formula, space group, functional, result
Ba2PN3, P-1, MACE-MPA-0+D3(BJ) (machine-learned potential), volume of the conventional unit cell 204.0 Å³; number of atoms in the cell 12; volume per atom 17.00 Å³
Pd3Sn2Se2, R-3m, r2SCAN, "volume of the conventional unit cell (hexagonal axes, 21 atoms) 428.4 Å³"
Ba2Br2Se, "R-3m, no. 166", r²SCAN+rVV10, volume of the conventional unit cell (hexagonal axes) 585.8 Å³; number of atoms in the cell 15
Ag2KPTe4, "I-42m, no. 121", SevenNet-l3i5 (machine-learned potential), volume of the conventional unit cell 524.6 Å³; number of formula units Z 2
Ra5Pb2Te4, R-3m, optB86b-vdW, volume of the conventional unit cell (hexagonal axes) 1468 Å³; number of formula units Z 3
rutile O2Re, -, PET-OMat-S (machine-learned potential), volume of the conventional unit cell 66.20 Å³; number of formula units Z 2
BPS4, "I222, no. 23", r²SCAN+D4, volume of the conventional unit cell 263.4 Å³; number of formula units Z 2
SbY, "P63/mmc, no. 194", r²SCAN+rVV10, volume of the conventional unit cell 121.7 Å³; number of formula units Z 2; volume per atom 30.43 Å³